Simulation summary

Zr2GeC MAX phase (space group P63/mmc) | GGA-PBEsol | cell volume per atom: 16.1 Å³ per atom
Pt<sub>2</sub>GdSi<sub>2</sub> (space group No. 129) | r²SCAN | u<sub>rms</sub> of Gd along c at 298 K: 0.077 Å | u<sub>rms</sub>,⊥c(Gd, 298 K): 0.075 Å | u<sub>rms</sub> of Pt along c at 298 K: 0.077 Å | u<sub>rms</sub>,⊥c(Pt, 298 K): 0.083 Å | u<sub>rms</sub> of Si along c at 298 K: 0.075 Å | u<sub>rms</sub>,⊥c(Si, 298 K): 0.081 Å
ReWTi (space group No. 63) | r²SCAN | 450 nm reflectance: 53 % | 550 nm reflectance: 55 % | 633 nm reflectance: 58 % | 650 nm reflectance: 58 %
Ta<sub>3</sub>LiN<sub>4</sub>(10-14) surface (space group No. 164) | r²SCAN | surface energy σ: 1.33 J m-2
Cu<sub>3</sub>Pt<sub>2</sub>Ni (space group No. 47) | EAM (force field) (remark: without LO-TO splitting) | highest phonon wavenumber at q = 0 (without LO–TO splitting): 264 1/cm
BaRhPtBi2 (space group P21/m) | r2SCAN+rVV10 | occupation n_6s per Bi atom: 1.8 | occupied Bi 6s band center relative to the Fermi level: -11.36 eV | occupation n_6p per Bi atom: 3.5 | occupied Bi 6p band center relative to the Fermi level: -3.38 eV
Al<sub>2</sub>Zn<sub>3</sub>S<sub>6</sub> (space group No. 146) | r²SCAN | lattice thermal conductivity along the a axis at 300 K from the Boltzmann transport equation with r2SCAN: 11.49 W m-1 K-1 | lattice contribution to the thermal conductivity along b at 300 K (Boltzmann transport, r2SCAN meta-GGA): 11.49 W m-1 K-1 | κ<sub>L</sub> along c at 300 K (r2SCAN-BTE): 10.70 W m-1 K-1 | Λ<sub>50</sub> at 300 K (phonon BTE, r2SCAN): 231.9 nm | isotopically pure average lattice thermal conductivity at 300 K (r2SCAN, BTE): 11.47 W m-1 K-1 | four-phonon scattering fraction for heat-carrying modes at 300 K from the Boltzmann transport equation with r2SCAN: 8.8 %
Ag<sub>3</sub>LiO<sub>4</sub>(100) surface (space group No. 218) | r²SCAN | surface energy σ: 0.89 J m-2